With GGA-PBEsol, we obtain for Hf2InB2 (space group Cmmm) a volume of the conventional unit cell of 144.5 Å³ and a number of atoms in the cell of 10. With r²SCAN, we obtain for ScKSnS<sub>4</sub> (space group Imma, no. 74) a volume of the conventional unit cell (Z = 4) of 726.3 Å³. Calculations on Hg<sub>2</sub>NCl (space group P6<sub>3</sub>/mmc, no. 194) with HSE06 yield a volume of the conventional unit cell of 424.9 Å³ and a number of atoms in the cell of 16. With LDA, we obtain for γ′-TiCo<sub>3</sub> (remark: doubtful) a volume of the conventional unit cell of 42.38 Å³, a number of atoms in the cell of 4 and a volume per atom of 10.59 Å³. Calculations on TlGaSSe (space group P6<sub>3</sub>mc, no. 186) with rVV10 yield a volume of the conventional unit cell of 216.5 Å³ and a number of atoms in the cell of 8. With GFN1-xTB (tight binding), we obtain for 2H-GaAs a volume of the conventional unit cell of 96.31 Å³, a number of atoms in the cell of 4 and a volume per atom of 24.08 Å³. Calculations on Y<sub>2</sub>PbTiO<sub>6</sub> (space group R32, no. 155) with MACE-MPA-0+D3(BJ) (machine-learned potential) yield a volume of the conventional unit cell (hexagonal axes) of 443.6 Å³ and a number of atoms in the cell of 30. With GGA-PBEsol, we obtain for Ru3RhCo2Al6 (space group Cm) a volume of the conventional unit cell of 301.9 Å³, a number of atoms in the cell of 24 and a volume per atom of 12.58 Å³. Calculations on Cu12Sb4S13 (space group I-43m) with HSE06+D3 yield a volume of the conventional unit cell (Z = 2) of 1059 Å³. Calculations on LaCoGa<sub>5</sub> (space group P4/mmm, no. 123) with MACE-MPA-0 (machine-learned potential) yield a volume of the conventional unit cell (7 atoms) of 132.4 Å³. Calculations on MnBi<sub>2</sub>P<sub>2</sub>I<sub>2</sub> (space group R-3m, no. 166) with LDA yield a volume of the conventional unit cell (hexagonal axes) of 537.8 Å³, a number of formula units Z of 3 and a volume per atom of 25.61 Å³. Calculations on CaScPd<sub>2</sub> (space group Fm-3m, no. 225) with r²SCAN yield a volume of the conventional unit cell (Z = 4) of 309.8 Å³. Calculations on delafossite CuAlO2 (space group R-3m) with r²SCAN yield a volume of the conventional unit cell (hexagonal axes, 12 atoms) of 118.8 Å³. Calculations on CoSe2 (space group C2/m) with GAM yield a volume of the conventional unit cell of 330.3 Å³ and a number of formula units Z of 6. With r²SCAN+D4, we obtain for Nb<sub>2</sub>TeBr<sub>3</sub> (space group P-1, no. 2) a volume of the conventional unit cell of 620.9 Å³ and a number of formula units Z of 4. Calculations on CrPdOSe (space group Pm, no. 6) with PET-OMat-S (machine-learned potential) (remark: doubtful: it relaxed to a cell whose proportions differ from the given one's by over 8%) yield a volume of the conventional unit cell of 63.95 Å³ and a number of formula units Z of 1.